{"formula": "vanadium pentoxide", "sg": "#11", "case": "metal: Li, role: cathode, start: crystal", "xc": "r²SCAN+D4", "remark": "the crystal is unstable", "average potential for lithium uptake down to 1.5 V [V]": 2.88}